crystal & symmetry & case & method & calculated gap at face [eV] \\
\hline
(010)-oriented Na3GaF6 surface & #14 & outermost layer F, subsurface F & DFT-r2SCAN & 6.37 \\
cubic RbCdF3 & Pm-3m & (100) surface, ending in half a plane of RbF over CdF2 & DFT-r2SCAN & 3.96 \\
Mg2SiO4 & P-3m1 & (10-10) surface, ending in half a plane of Mg over 2 O & DFT-r2SCAN & 2.12 \\
(110)-oriented MgSc2O4 surface & #227 & outermost layer half a layer of O, subsurface half a layer of Sc, half a layer of O and MgScO2 & DFT-r2SCAN & 3.55 \\
Zn3SeS2 & Cc & (010) surface, ending in Zn2SeS over Zn2S2 & DFT-r2SCAN & 2.37 \\
(213)-oriented Ag2PdF4 surface & #139 & outermost layer F (out of AgF2), subsurface AgF (out of AgF2) and Pd & DFT-r2SCAN & 1.94 \\
(111)-oriented Cu2ZnO4 surface & #227 & outermost layer half a layer of Cu, subsurface O & DFT-r2SCAN & 0.04 \\
(100)-oriented normal spinel Mg2TiO4 surface & - & outermost layer half a layer of Mg2O4, subsurface Ti & DFT-r2SCAN & 3.45 \\
(010)-oriented ordered Hg0.5Zn0.5S surface & #26 & outermost layer HgS, subsurface Zn & DFT-r2SCAN & 0.98 \\
(110)-oriented marcasite-type FeP2 surface & - & outermost layer P, subsurface P and 2 Fe & DFT-r2SCAN & 0.00 \\
(111)-oriented MgSO4 surface & #63 & outermost layer half a layer of Mg, subsurface O, 2 O, S and MgO & DFT-r2SCAN & 5.46 \\
(010)-oriented SrLaMnTaO6 surface & #7 & outermost layer O, subsurface O & r2SCAN+U & 2.17 \\
(100)-oriented C11H10Cl2CuIN2S2 surface & #2 & outermost layer H (out of CH), subsurface S (out of CS), C (out of CH), H (out of CH), H, C, S, C (out of CS), C, C (out of CH) and H & r2SCAN+rVV10 & 1.67 \\
Cd2GeP4 & Pnma & (001) surface, ending in 2 P over 2 Cd & DFT-r2SCAN & 0.86 \\
BaMgMnF7 & P21/c & (12-1) surface, ending in half a plane of F over half a plane of F and F & r2SCAN+U & 1.09 \\
(10-10)-oriented 6H-perovskite Ba3MgRu2O9 surface & - & outermost layer half a layer of Ba2Mg2, subsurface O & DFT-r2SCAN & 1.02 \\
(110)-oriented tetragonal trirutile CrTa2O6 surface & - & outermost layer 3 O, subsurface Cr2Ta4O6 & DFT-r2SCAN & 0.26 \\
RhVO4 & Cmcm & (112) surface, ending in half a plane of O over half a plane of O and O & DFT-r2SCAN & 0.00 \\